DFT results

crystal	symmetry	system	method	energy in BEEF-vdW above the mixture of its competing phases [meV per atom]
LaY2RhAl3Si2	Amm2	compare: mixture	BEEF-vdW against the same mixture	19